Simulation summary

[r2SCAN] La2C3 (I-43d): ratio of the second-greatest to the greatest of the three principal plasma energies = 1, share of sunlight that a flat surface absorbs = 47 %, transmittance of daylight through a film 10 nm thick = 52 %, plasmonic quality −ε1/ε2 at 633 nm = 0.43, reflectance at 633 nm = 45 %, contrast of the reflectance between polarisations at 633 nm = 0 points